First-principles data

Li7Au2 (space group P-31m) was studied in r²SCAN, where its cell volume V (Z = 1) equals 152.0 Å³ and its volume per atom equals 16.89 Å³.
tetragonal PdAl4Si (space group P4/mmm) was studied in SCAN+rVV10, where its cell volume V (6 atoms) equals 102.8 Å³.
tetragonal Ba2MgGe2 (space group P4/mbm) was studied in GGA-PBE, where its cell volume V equals 314.0 Å³, its number of atoms in the cell equals 10 and its volume per atom equals 31.40 Å³.
hexagonal ScGa3C3 (space group P63/mmc) was studied in PET-OMat-S (machine-learned potential), where its cell volume V (14 atoms) equals 172.2 Å³ and its volume per atom equals 12.30 Å³.
Within GGA-PBEsol, tetragonal Ti4MoIr3 (space group P4/mmm) is found to have a cell volume V (8 atoms) of 118.0 Å³.
Within r²SCAN+D4, cubic BiIrTe (space group P213) is found to have a cell volume V of 280.2 Å³, a number of atoms in the cell of 12 and a volume per atom of 23.35 Å³.
Within PET-OMat-S+D3(BJ) (machine-learned potential), orthorhombic SiGeO4 (space group Cmmm) is found to have a cell volume V of 104.6 Å³ and a number of formula units Z of 2.
Within MACE-MPA-0 (machine-learned potential), orthorhombic Mg2Hg3Se4Te (space group Imm2) is found to have a cell volume V of 616.7 Å³ and a number of formula units Z of 2.